Calculated properties

## sapphire (alumina), gallium on the aluminum site adjacent to an oxygen self-interstitial
PBE0 results
remark: some electrons of Ga_Al–O_i(-4) may be the host's own; Ga_Al–O_i(-4) may not be converged; some electrons of Ga_Al(-2) may be the host's own
binding energy (positive if they attract) (Ga_Al(-2) + O_i(-2) → Ga_Al–O_i(-4)): 0.05 eV

## polar orthorhombic hafnium oxide in Pca21, magnesium on the hafnium site adjacent to yttrium on the hafnium site
HSE06 results
binding energy (positive if they attract) (Fermi level at mid-gap): -0.26 eV
binding energy (positive if they attract) (Fermi level at the conduction band's bottom): -0.26 eV

## cassiterite (tin dioxide), aluminum on the tin site adjacent to antimony on the tin site
HSE06 results
binding energy (positive if they attract) (Al_Sn(0) + Sb_Sn(+1) → Al_Sn–Sb_Sn(+1)): 0.12 eV
binding energy (positive if they attract) (Al_Sn(-1) + Sb_Sn(+1) → Al_Sn–Sb_Sn(0)): 0.42 eV

## low quartz (silica), phosphorus on the silicon site adjacent to hydrogen in an interstitial position
r2SCAN results
remark: P_Si–H_i(+2) is lower with its parts further apart
binding energy (positive if they attract) (P_Si(+1) + H_i(+1) → P_Si–H_i(+2)): -1.67 eV